[r2SCAN+rVV10] cubic BeS(110)/cubic IrP3(110) interface: work of separation W_sep = 0.73 J/m², shortest distance across the interface = 2.11 angstrom, interfacial dipole energy = -0.30 eV
[r2SCAN+rVV10] Pmc21 AlGaN2(100) [wurtzite (11-20)] on Cmc21 Zn2PN3(100): work of separation W_sep = 4.14 J/m², shortest distance across the interface = 1.94 angstrom, interfacial dipole energy = 0.730 eV
[r2SCAN+rVV10] tetragonal Ir3Si(001)/hexagonal BN(0001) interface (remark: this method failed a lab check: work of separation): work of separation W_sep = 0.61 J/m²
[r2SCAN+rVV10] hexagonal Zn(0001)/trigonal La2O3(0001) interface, lattice match 2 (remark: this method failed a lab check: work of separation): work of separation W_sep = 0.734 J/m²
[r2SCAN+rVV10] Pnnm RuSb2(110) on F-43m GaP(110): work of separation W_sep = 0.790 J/m², shortest distance across the interface = 2.52 angstrom, interfacial dipole energy = -0.383 eV
[r2SCAN+rVV10] monoclinic NbSe3(001)/cubic Ti3AlC(110) interface: work of separation W_sep = 3.51 J/m², shortest distance across the interface = 2.44 angstrom, work function of NbSe3 minus that of Ti3AlC = 1.21 eV
[r2SCAN+rVV10] tetragonal MnO2(110)/tetragonal CuGaSe2(101) interface: work of separation W_sep = 1.28 J/m², shortest distance across the interface = 1.92 angstrom, interfacial dipole energy = 2.14 eV
[r2SCAN+rVV10] cubic AlP(100)/hexagonal ZnO(11-20) interface: work of separation W_sep = 2.88 J/m², shortest distance across the interface = 1.79 angstrom, interfacial dipole energy = 1.72 eV
[r2SCAN+rVV10] cubic PbS(100)/cubic Ca3SnO(100) interface: work of separation W_sep = 0.79 J/m², shortest distance across the interface = 2.38 angstrom
[r2SCAN+rVV10] tetragonal ZrS(001)/orthorhombic CaSO4(010) interface (remark: this method failed a lab check: work of separation): work of separation W_sep = 0.385 J/m²
[r2SCAN+rVV10] cubic GaAs(110)/cubic Ba2MgWO6(100) interface, lattice match 3: work of separation W_sep = 0.731 J/m², shortest distance across the interface = 1.84 angstrom, interfacial dipole energy = 2.50 eV
[r2SCAN+rVV10] orthorhombic Ru2Si(010)/cubic Mo(110) interface: work of separation W_sep = 5.83 J/m², shortest distance across the interface = 2.53 angstrom, work function of Ru2Si minus that of Mo = 0.15 eV
[r2SCAN+rVV10] hexagonal MnSb(10-10)/rhombohedral B13C2(01-12) interface: work of separation W_sep = 2.31 J/m², shortest distance across the interface = 2.10 angstrom, work function of MnSb minus that of B13C2 = -0.527 eV
[r2SCAN+rVV10] orthorhombic Al4CO4(010)/orthorhombic SiSe2(010) interface: work of separation W_sep = 0.238 J/m², shortest distance across the interface = 2.64 angstrom, interfacial dipole energy = 0.656 eV
[r2SCAN+rVV10] hexagonal CuI(11-20)/tetragonal ZrO2(001) interface: work of separation W_sep = 0.31 J/m², shortest distance across the interface = 1.96 angstrom, interfacial dipole energy = 0.05 eV
[r2SCAN+rVV10] Immm Li2PdO2(001) on Fm-3m LaN(100): work of separation W_sep = 1.43 J/m², shortest distance across the interface = 2.08 angstrom, interfacial dipole energy = -0.15 eV
[r2SCAN+rVV10] cubic NaCl(100)/trigonal Ho2O2Se(01-11) interface: work of separation W_sep = 0.600 J/m², shortest distance across the interface = 2.39 angstrom, interfacial dipole energy = -0.685 eV
[r2SCAN+rVV10] P63/mmc Sm(0001) on I4/mcm Ni2B(110): work of separation W_sep = 4.05 J/m², shortest distance across the interface = 2.56 angstrom, work function of Sm minus that of Ni2B = -1.35 eV
[r2SCAN+rVV10] Ag(111) on Ta2C(01−12) (anti-CdI2 structure): work of separation W_sep = 2.56 J/m², W_ad (capped at 2γ_metal) = 2.48 J/m², contact angle = 0 °, interface spacing = 2.03 angstrom
[r2SCAN+rVV10] Pt(111) on MgO(001) (rock salt structure) (remark: this method failed a lab check: a work of adhesion's change between two substrates): work of separation W_sep = 1.02 J/m², W_ad (capped at 2γ_metal) = 1.02 J/m², contact angle = 121 ° [measured: Pt on MgO: work of adhesion = 1.51 J/m² ((100) face, solid metal particles, ultrahigh vacuum, GISAXS particle shape)]
[r2SCAN+rVV10] cubic PtAs2(100)/cubic Si(100) interface: work of separation W_sep = 2.20 J/m², shortest distance across the interface = 2.33 angstrom, interfacial dipole energy = 0.111 eV
[r2SCAN+rVV10] tetragonal Mo5Ge3(110)/trigonal Co2AlSi2(0001) interface: work of separation W_sep = 3.53 J/m², shortest distance across the interface = 2.38 angstrom, work function of Mo5Ge3 minus that of Co2AlSi2 = -0.637 eV
[r2SCAN+rVV10] hexagonal V2AlC(0001)/cubic ZrC(100) interface, lattice match 2: work of separation W_sep = 3.80 J/m², shortest distance across the interface = 2.06 angstrom, work function of V2AlC minus that of ZrC = 0.759 eV
[r2SCAN+rVV10] rhombohedral Bi(01-12)/cubic LuPd(110) interface: work of separation W_sep = 1.54 J/m², shortest distance across the interface = 3.03 angstrom, work function of Bi minus that of LuPd = 0.50 eV
[r2SCAN+rVV10] hexagonal Al5C3N(0001)/tetragonal ZrSiO4(100) interface: work of separation W_sep = 1.02 J/m², shortest distance across the interface = 1.88 angstrom, interfacial dipole energy = 0.28 eV
[r2SCAN+rVV10] brookite-structured TiO2(110) with a Cu(111) overlayer (remark: this method failed a lab check: a work of adhesion's change between two substrates): work of separation W_sep = 0.77 J/m², W_ad (capped at 2γ_metal) = 0.77 J/m², contact angle = 126 °
[r2SCAN+rVV10] R-3m PtCoO2(01-12) on P6/mmm AlB2(10-11), fit 2: work of separation W_sep = 2.48 J/m², shortest distance across the interface = 1.47 angstrom, work function of PtCoO2 minus that of AlB2 = 0.529 eV
[r2SCAN+rVV10] P63/mmc Co(0001) on R-3 MgTiO3(0001) (remark: this method failed a lab check: work of separation): work of separation W_sep = 0.84 J/m²
[r2SCAN+rVV10] cubic Cu(100)/orthorhombic YAlO3(100) interface (remark: this method failed a lab check: work of separation): work of separation W_sep = 1.25 J/m²
[r2SCAN+rVV10] InSe(0001) [P63/mmc]/rhombohedral CrGeTe3(0001) interface: work of separation W_sep = 0.273 J/m², shortest distance across the interface = 3.83 angstrom, interfacial dipole energy = 0.0652 eV
[r2SCAN+rVV10] I4/mmm In(101) on P4/mbm V3B2(201): work of separation W_sep = 2.34 J/m², shortest distance across the interface = 2.47 angstrom, work function of In minus that of V3B2 = -0.632 eV
[r2SCAN+rVV10] rhombohedral BaTiO3(11-20)/cubic Mg2Ge(111) interface: work of separation W_sep = 0.99 J/m², shortest distance across the interface = 1.93 angstrom, interfacial dipole energy = 0.32 eV